Computed values

Crystal; Symmetry; System; Theory; Remark; Average electron effective mass [m_0]
BiAg3S3; R3c; -; r²SCAN; -; 0.48
cobalt ultraphosphate; P2_1/c; -; r2SCAN+U; -; 35.00
PdCaIO6; P-31c; -; r²SCAN; -; 5.90
Zn2CsRbAsP; C2/m; -; HLE16; -; 0.14
Hg3CdMg2O6; C2/m; -; r²SCAN; -; 0.44
MnBa2O3; C2/c; -; r2SCAN+U; -; 1.50
NpCeBr6; C2/m; -; r2SCAN+rVV10; -; 10.00
Th2NaP3; Immm; -; r2SCAN+rVV10; -; 0.36
K4(CO3)2·3H2O; C2/c; -; r2SCAN+rVV10; -; 0.66
CdSbSe2I; C2/m; -; r2SCAN+SOC; -; 0.31
CdNaK2Cl5; Cmc2_1; -; r2SCAN+rVV10; -; 0.52
GaAl3Sr2Se8; Pm; -; optB86b-vdW; -; 0.56
V2ScGdO8; I-4m2; -; r²SCAN; -; 1.20
α-KMo2O13P3; -; -; r2SCAN+U; -; 14.00
WSc6O12; R-3; -; r²SCAN; doubtful; 4.66
Sr3SeTe2; Immm; -; r²SCAN; doubtful; 0.38
YTeAt; Pmmn; -; r2SCAN+rVV10; -; 0.74
Sb2Te2O7; C2/m; -; LDA; -; 0.97
AlIn4CuSe8; P-42m; -; PBEsol+D3(BJ); doubtful: the gap is so narrow that the bands may be inverted; 0.09
LaY3O6; Ia-3; -; r²SCAN; -; 0.59
α-N; Pa-3; +0.75% shear strain between [001] and [110]; rev-vdW-DF2; -; 1.79
AuRb2Cl; R-3m; -; GGA-PBEsol; -; 0.42
lithium hexachloroniobate; R-3; -; r2SCAN+rVV10; -; 2.20
IBr3; P-1; -; LDA; -; 0.46